Simulation summary

crystal; symmetry; functional; result
Na₂LaScSeS₃; Pm; r²SCAN; "volume of the conventional unit cell 188.9 Å³; number of atoms in the cell 8"
GaBBi2; P3m1; PBE; "volume of the conventional unit cell 107.8 Å³; number of atoms in the cell 4"
sodium aluminum dioxide; Pna2₁; r²SCAN; "volume of the conventional unit cell 195.8 Å³; number of atoms in the cell 16"
HfMn₆Be₆; C2/m; r²SCAN; "volume of the conventional unit cell (Z = 2) 292.8 Å³; volume per atom 11.26 Å³"
SnH₆C₂P₂O₆; P31c; r²SCAN+rVV10; volume of the conventional unit cell (Z = 2) 411.7 Å³
HfSb₂O₅; Pbcn; HSE06; "volume of the conventional unit cell (32 atoms) 505.3 Å³; volume per atom 15.79 Å³"
Na₂InSbS₄; C2; r²SCAN; volume of the conventional unit cell (16 atoms) 360.0 Å³
Sc₆In₂N; Fm3̄m; PBEsol; "volume of the conventional unit cell 705.6 Å³; number of formula units Z 4"